DFT results

At the DFT-PBEsol level, half-Heusler ScNiSb (F-43m, no. 216) shows a unit cell volume (Z = 4) of 219.4 Å³ and a volume per atom of 18.29 Å³. According to DFT-PBE, diamond cubic Si (Fd-3m) has a unit cell volume of 163.6 Å³ and a number of atoms in the cell of 8.